First-principles data

PET-OMAD-S+D3(BJ) (machine-learned potential) predicts that ordered Cd₀.₂₅Zn₀.₇₅S₀.₅Te₀.₅ [#160] has a minimum optical phonon frequency ω_min at the Γ point (imaginary modes negative) of 15.45 cm^-1.

HSE06 hybrid DFT gives CaScCu₂Pb₂ [#164] (under biaxial strain of +1.5% in the (0001) plane) a minimum optical phonon frequency ω_min at the Γ point (imaginary modes negative) of 57.03 cm^-1.

DFT (PBEsol) predicts that Cs₂KAgF₆ [#225] (remark: doubtful: a missing or small moment may come from starting with too little spin, or none) has a minimum optical phonon frequency ω_min at the Γ point (imaginary modes negative) of 26.52 cm^-1.

MACE-MPA-0 (machine-learned potential) predicts that AgAl₇ [#10] has a minimum optical phonon frequency ω_min at the Γ point (imaginary modes negative) of 65.10 cm^-1.

PET-OMat-S (machine-learned potential) gives Sc₂Ag₃ [#139] a minimum optical phonon frequency ω_min at the Γ point (imaginary modes negative) of 85.58 cm^-1.

r2SCAN meta-GGA gives ordered CdGeAs₀.₅P₁.₅ [#5] (+1% [100] uniaxial strain) a minimum optical phonon frequency ω_min at the Γ point (imaginary modes negative) of 59.41 cm^-1.

PET-OMat-S (machine-learned potential) gives BaMg2Au2 [I4/mmm] a minimum optical phonon frequency ω_min at the Γ point (imaginary modes negative) of 63.19 cm^-1.

HSE06 hybrid DFT gives ordered TaGe₀.₂₅Sn₀.₇₅ [#8] a minimum optical phonon frequency ω_min at the Γ point (imaginary modes negative) of 55.96 cm^-1.